| Compound | Space group | Functional | Offset of the smallest direct gap above the band gap calculated with PBEsol-1/2 [eV] |
|---|---|---|---|
| K2SrSi4 | P213 | PBEsol-1/2 | 0.06 |